compound & symmetry & system & theory & remark & result \\
\hline
IrPtBaGe₂ & I4̄m2 & - & r2SCAN & - & N(E) within ~0.2 eV of EF 0.382 states/eV per atom \\
HfTiGe & P4/nmm & - & HSE06 & doubtful: the average over energy may be far from the value at the Fermi level itself, and can even change the other way & N(E) within ~0.2 eV of EF 0.598 states/eV per atom \\
erbium disilicide & P6/mmm & - & PBEsol & not the ground state & N(E) within ~0.2 eV of EF 2.467 states/eV per atom; Fermi velocity averaged over the Fermi surface 0.961 10⁵ m/s; spin polarization around the Fermi energy -84.92 %; maximum local spin moment 2.433 Bohr magnetons \\
Pb₂Fe & P4₂/mnm & - & LAK & not the ground state & N(E) within ~0.2 eV of EF 0.451 states/eV per atom; spin polarization around the Fermi energy -11.92 %; maximum local spin moment 2.958 Bohr magnetons \\
SnAuLa & P6₃mc & +2% biaxial (0001) strain at constant perpendicular cell length & OFR2 & doubtful: the average over energy may be far from the value at the Fermi level itself, and can even change the other way & N(E) within ~0.2 eV of EF 0.218 states/eV per atom \\
Pd₂GeSi & Pmc2₁ & at the lattice parameters of Ni₂GeSi & HSE06 & - & N(E) within ~0.2 eV of EF 0.193 states/eV per atom \\
SnIrCa & - & film with its surfaces parallel to the (100) planes, ~11 Å thick, indexed on the ordered crystal's axes & PBEsol & - & N(E) within ~0.2 eV of EF 0.598 states/eV per atom \\
NiCo₂Ti & P4/mmm & - & r²SCAN+SOC & doubtful & N(E) within ~0.2 eV of EF 0.517 states/eV per atom; maximum local spin moment 1.322 Bohr magnetons; maximum on-site orbital magnetic moment (absolute value) 0.061 Bohr magnetons \\